Simulation summary

## zinc-blende CuCl (space group F-43m)
DFT (r2SCAN) results
volume of the conventional unit cell: 153.6 Å³
number of atoms in the cell: 8

## In3AlP3Sb (space group Pmm2)
DFT (PBEsol) results
volume of the conventional unit cell: 209.1 Å³
number of atoms in the cell: 8

## Mn-Os-Sn compound Mn2OsSn (space group F-43m)
DFT (PBEsol) results
remark: doubtful
volume of the conventional unit cell (16 atoms): 225.3 Å³

## SiZrGe2O8 (space group P-42m)
DFT (r2SCAN) results
volume of the conventional unit cell: 119.3 Å³
number of atoms in the cell: 12